DFT-r2SCAN run on CoRh2InB (No. 123) finished: Drude plasma frequency = 2.70 eV, rms Fermi velocity ⟨v_F²⟩^(1/2) = 3.11 ×10⁵ m/s, product of resistivity and mean free path = 22.9 ×10⁻¹⁶ Ω m², minimum plasma energy ħω_p = 2.16 eV, max. plasma freq. = 3.54 eV, resistivity–mean free path product along the best axis = 14.1 ×10⁻¹⁶ Ω m²
r²SCAN+U run on CaFe2O2(PO4)2 (No. 70) finished: Drude plasma frequency = 0.56 eV, rms Fermi velocity ⟨v_F²⟩^(1/2) = 2.42 ×10⁵ m/s, product of resistivity and mean free path = 414 ×10⁻¹⁶ Ω m², minimum plasma energy ħω_p = 0.35 eV, max. plasma freq. = 0.69 eV, resistivity–mean free path product along the best axis = 293 ×10⁻¹⁶ Ω m²